{"formula": "Hg3In2Se6", "sg": "R3", "xc": "r²SCAN+rVV10", "unit cell volume (hexagonal axes, 33 atoms) [Å³]": 951.7, "volume per atom [Å³]": 28.84}